Computed values

Task: estimate the r2SCAN result for PtRhF6 (space group P-1).
Answer: Bader partial charge averaged over Pt sites 1.70 e, Bader partial charge averaged over Rh sites 1.72 e and Bader partial charge averaged over F sites -0.57 e

Q: What does r2SCAN give for Nb4MoFe (space group P4/mmm)?
A: The Bader partial charge averaged over Nb sites is 0.34 e, the Bader partial charge averaged over Mo sites is -0.60 e and the Bader partial charge averaged over Fe sites is -0.77 e.

Q: What does mBEEF give for MnAgCuAl (space group F-43m) (+1% biaxial strain in the (001) plane)?
A: The total magnetic moment per atom is 1.0 Bohr magnetons per atom.

Q: What does r2SCAN give for a (010)-oriented Ba8IrPt2Au surface (space group Cmmm) (terminated by Ba over Ba and Ba4IrPt2Au)?
A: The direction-averaged surface stress (tensile positive) is 0.4 N/m.

Task: estimate the r2SCAN result for Sr6Al7O16 (space group I-43d).
Answer: strontium electric field gradient (V_zz) -11.0 ×10²¹ V/m², Sr quadrupolar asymmetry parameter η_Q 0.80, absolute value of the nuclear quadrupole coupling constant of strontium 81.2 MHz and position of the highest-frequency peak in the strontium NQR spectrum 12.8 MHz

Q: What does r2SCAN give for PbEuCu2F8 (space group I422)?
A: The shortest Cu–F distance is 1.94 Å, the shortest Eu–F distance is 2.40 Å and the shortest Pb–F distance is 2.53 Å.

Task: estimate the r2SCAN result for SrAgAuZn2 (space group Imm2).
Answer: E_form -0.4 eV per atom

Q: What does r2SCAN give for LaYInSn (space group Amm2)?
A: The lanthanum 5d density of states at the Fermi energy per eV per lanthanum atom is 0.90, the lanthanum 4f density of states at the Fermi energy per eV per lanthanum atom is 0.057, the yttrium 4d density of states at the Fermi energy per eV per yttrium atom is 0.91, the indium 5s density of states at the Fermi energy per eV per indium atom is 0.014, the indium 5p density of states at the Fermi energy per eV per indium atom is 0.30 and the tin 5s density of states at the Fermi energy per eV per tin atom is 0.007.

In the lab, Ba5Ta4O15 (P-3m1) shows a band gap of 4.06 eV (undoped).
Q: What does HSEsol give for Ba5Ta4O15 (space group P-3m1) (+1% biaxial strain in the (0001) plane)?
A: The computed E_gap is 4.4 eV.

Task: estimate the r2SCAN with HSE06 band edges result for a N-for-O substitution in Sr3(BO3)P (space group P6_3/mmc) (remark: further charges may be stable).
Answer: no-phonon line energy for electron trapping by the defect in charge state 0 1.84 eV, lattice relaxation energy for electron capture by the 0 charge state 0.74 eV, mean energy of the phonons coupled to electron capture by a center of charge 0 72 meV, lower bound on the HR factor for electron capture at charge 0 10.3, classical barrier for nonradiative electron capture in the 0 charge state 0.41 eV and luminescence band maximum for radiative capture of an electron by the defect with charge 0 1.10 eV

Q: What does r2SCAN give for a (111)-oriented Cu3AsO4 surface (space group P-43m) (terminated by half a layer of O over 3 O and, on the other side, terminated by half a layer of O over Cu3As)?
A: The tensile surface stress averaged over both faces and all in-plane directions is 1.2 N/m.

Q: What does r2SCAN+rVV10 shifted to the HSE06 gap give for KCuAsCl6 (space group C2)?
A: The computed absorption edge offset above E_g is 0.11 eV, the α_dir(589 nm) is 0.00 per μm and the η_max of an ideal 0.5 μm thick solar cell (direct transitions only) is 10.6 %.